CuZnSi (F-43m) by LDA → cell volume (Z = 4) 172.7 Å³, volume per atom 14.39 Å³
AlSmSF4 (Amm2) by r²SCAN+rVV10 → cell volume (Z = 22) 2144 Å³
Cu7Ir (Fm-3m) by r2SCAN → cell volume (32 atoms) 381.1 Å³
BeSiN2 (Pca21) by r2SCAN → cell volume (Z = 8) 266.6 Å³